Task: estimate the phonons at Γ and the response to a field (r²SCAN+rVV10) result for K2PtO2 [Immm].
Answer: static permittivity, as AMSET was given it 7.7 and polar phonon's effective energy 34 meV